formula	symmetry	theory	ΔE relative to the Pmma configuration [meV per atom]
AlIn	Pmmn	GGA-PBEsol	-12.08